Compound  Space group  Functional  Quasi-harmonic atomic volume at room temperature (HSE06) [Å³/atom]  Fraction of the positive expansion contribution compensated by NTE modes (mode Grüneisen parameter γ$_{i}$ < 0) at room temperature, calculated with HSE06 [%]
Ga$_{2}$Ca$_{3}$N$_{4}$  C2/c, #15  first-order quasi-harmonic phonons in HSE06 (with r2SCAN's k-mesh correction)  13.83  0.00